Computed values

TlI (Cmcm), (001) surface, ending in half a plane of TlI over TlI, from the bulk band edges / DFT-HSE06 / surface ionization energy 5.79 eV [lab value: TlI (Cmcm): surface ionisation energy = 5.6 eV (p-type)]
PbFePuO₅ (C2/c) / r2SCAN+U / Pb-site Vzz 29.6 ×10²¹ V/m² / quadrupole asymmetry parameter for lead 0.39 / Fe-site Vzz 2.46 ×10²¹ V/m² / quadrupole asymmetry parameter for iron 0.41
Mg2Cd3Te5 (Imm2) / MACE-MPA-0 (machine-learned potential) / formation energy from the elements -0.65 eV/atom
Tl₃Mn₂I₈ (C2/m) / r2SCAN+U+rVV10 / Tl-6s N(EF) per eV per Tl atom 0.29 / Tl-6p N(EF) per eV per Tl atom 0.010 / Mn-3d N(EF) per eV per Mn atom 0.055 / I-5p N(EF) per eV per I atom 0.37
CaAl2Ge2 (P63/mmc) / DFT-r2SCAN / CIE L* 73 / a* 0.00 / b* value -5 / metric chroma C*ab 5
Ta₃IrN (Cmcm) / DFT-r2SCAN / optical reflectivity R at 450 nm 51 % / optical reflectivity R at 550 nm 54 % / optical reflectivity R at 633 nm 56 % / optical reflectivity R at 650 nm 57 %
NaCrP₂S₆ (P2₁/c) / DFT-r2SCAN / Na-site Vzz 0.72 ×10²¹ V/m² / quadrupole asymmetry parameter for sodium 0.81 / unsigned quadrupole coupling constant (QCC) of Na 1.82 MHz / highest ν_NQR(Na) 1.00 MHz / Cr-site Vzz 1.48 ×10²¹ V/m² / quadrupole asymmetry parameter for chromium 0.88
BiTeI/WSe₂ vdW heterojunction / r2SCAN+rVV10 / interface binding energy 13.4 meV Å⁻² / interlayer distance 3.62 Å
Ca₂MgN (R-3m) / DFT-r2SCAN / unsigned quadrupole coupling constant (QCC) of Mg 1.24 MHz / highest ν_NQR(Mg) 0.372 MHz / N-site Vzz 1.43 ×10²¹ V/m² / quadrupole asymmetry parameter for nitrogen 0.00 / unsigned quadrupole coupling constant (QCC) of N 0.706 MHz / highest ν_NQR(N) 0.529 MHz
LiCoF₆ (P-1) / r2SCAN+U / me* (7° from [110]) 9.1 m₀ / effective electron mass at 9° to the ab-plane normal 27 m₀
C5H5CoN5O3 (P-1) / r2SCAN+rVV10 / elastic stiffness C45 2.2 GPa / elastic stiffness C46 -5.9 GPa / elastic stiffness C56 -5.7 GPa
CuNb₄Se₈ (C2/m) / r2SCAN+rVV10 / monolayer strain on release from the crystal 0.0 % / center-to-center distance between adjacent layers in the bulk 12.68 Å / nearest atom-pair distance across the interlayer gap 3.57 Å
Sr₂ZrVO₆ (P2₁/c) / DFT-HSE06 / calculated direct band gap 2.30 eV
Zn₃WN₄ (I-42m), hole transport / HSE06 + spin-orbit coupling / Seebeck coefficient at 600 K and a carrier concentration of 1e+18 cm⁻³ 764 μV/K / Seebeck coefficient at 600 K and a carrier concentration of 1e+19 cm⁻³ 565 μV/K / Seebeck coefficient at 600 K and a carrier concentration of 1e+20 cm⁻³ 368 μV/K / Seebeck coefficient at 600 K and a carrier concentration of 1e+21 cm⁻³ 178 μV/K
CaGe (Cmcm), spin-orbit: if heavy / anisotropic Eliashberg theory in r2SCAN / superconducting transition temperature from anisotropic Eliashberg theory in r2SCAN, including any correction for spin-orbit coupling 0.0 K
K₃U₂Se₆ (R-3c) / r2SCAN+rVV10 / cell volume per atom 31.1 Å³/atom